Simulation summary

Q: What does PET-OMat-S (machine-learned potential) give for trigonal Pt7Ni2 (P-31m, #162) (at 5 GPa)?
A: The lowest optical phonon at the zone centre (negative if imaginary) is 63.12 cm⁻¹.